First-principles data

Formula; Symmetry; Functional; Unit cell volume (36 atoms) [Å³]; Volume per atom [Å³]
K2SF6; Fm-3m; PET-MAD-S 1.6 (machine-learned potential); 535.6; 14.88